Computed values

YB₄ (yttrium tetraboride) (space group P4/mbm), mobile holes (h⁺) by r2SCAN with spin–orbit coupling (remark: The undoped crystal's own electrons and holes change the coefficient by 10 μV/K or more up to 10²¹ per cm³ at 300 K, up to 10²¹ at 600 K and up to 10²¹ at 900 K, and the second set's often at heavier doping and lower temperature too. Those values hang on the overlap, and on giving electrons and holes the same relaxation time. r2SCAN can close a real gap. HSE06 gives these bands no gap) => Seebeck coefficient S at T = 900 K and doping concentration 1e+18 cm⁻³ 2 μV K⁻¹, Seebeck coefficient S at T = 900 K and doping concentration 1e+19 cm⁻³ 2 μV K⁻¹, Seebeck coefficient S at T = 900 K and doping concentration 1e+20 cm⁻³ 3 μV K⁻¹, Seebeck coefficient S at T = 900 K and doping concentration 1e+21 cm⁻³ 11 μV K⁻¹
Mg3Rh4B2 (space group P2/m) by DFT (r2SCAN) => real part of the dielectric function at 633 nm -0.35, dielectric loss factor ε″ at 633 nm wavelength 18
CuGa₀.₃₇₅Al₀.₆₂₅Se₂ (space group I-42d), randomly mixed alloy by DFT (r2SCAN) => formation enthalpy -0.69 eV atom⁻¹
CaO₁₁Ti₅ (space group Pnma) by DFT (r2SCAN) => c_v at 298 K 0.694 J g⁻¹ K⁻¹
Fe2TaGa (space group Fm-3m) by hybrid DFT (HSE06) => calculated VBM–CBM gap 0.00 eV
ordered Rb₀.₅Na₀.₅OH (space group I4/mcm) by hybrid DFT (HSE06) => calculated VBM–CBM gap 5.44 eV
Cd₂Li₄Sn (space group R-3m) by DFT (r2SCAN) => per-atom electron population of the occupied Cd(4d) states 10, E_F-referenced center of mass of the occupied Cd 4d partial DOS -9.16 eV, per-atom electron population of the occupied Sn(5s) states 1.6, E_F-referenced center of mass of the occupied Sn 5s partial DOS -7.07 eV, per-atom electron population of the occupied Sn(5p) states 4.2, E_F-referenced center of mass of the occupied Sn 5p partial DOS -1.80 eV
Ca4As2N (space group I4/mmm) by DFT (r2SCAN) => optical absorption per unit volume of a small spherical particle in water between 400 and 700 nm 1.3 μm²/μm³, optical absorption per unit volume of a small spherical particle in water between 700 and 1350 nm 21 μm²/μm³
Ge₂InTe₃ (space group Immm) by r2SCAN+rVV10 => shear modulus μ 27.3 GPa, modulus of elasticity in tension 69.3 GPa, Poisson ratio 0.27, theoretical density 6.51 g cm⁻³, bulk modulus (K) 49.0 GPa, universal anisotropy 2.2
Ge₃Ir₄TaY₂ (space group P-4m2) by DFT (r2SCAN) => per-atom electron population of the occupied Y(4d) states 2.0, E_F-referenced center of mass of the occupied Y 4d partial DOS -2.79 eV, per-atom electron population of the occupied Ta(5d) states 3.9, E_F-referenced center of mass of the occupied Ta 5d partial DOS -3.16 eV, per-atom electron population of the occupied Ir(5d) states 8.1, E_F-referenced center of mass of the occupied Ir 5d partial DOS -3.31 eV
Au₆Cu₅ (space group Immm) by DFT (r2SCAN) => d_NN(Cu–Au) 2.61 Å
CoPb₃Zr₅ (space group P6₃/mcm) by DFT (r2SCAN) => average local spin moment of cobalt inside atom-centered spheres 1.34 μB
BiPSe₂Y₄ (space group P2/m) by r2SCAN+rVV10 => bulk modulus B 78 GPa
Bi₂CrTi₄ (space group I4/mcm) by DFT (r2SCAN) => per-atom electron population of the occupied Bi(6p) states 3.8, E_F-referenced center of mass of the occupied Bi 6p partial DOS -2.78 eV
MnO₈Ti₃ (space group Cm) by DFT (PBEsol) => atomic volume 11.5 A^3/atom
Ag2ZnSnTe4 (space group I-4) by HSE06 with spin–orbit coupling => 600 K thermoelectric power (TEP) without doping -296 μV K⁻¹, 900 K thermoelectric power (TEP) without doping -133 μV K⁻¹